1. KPbBiF6 (P-6, no. 174): DFT (PBE) magnetic moment per formula unit 0.00 μB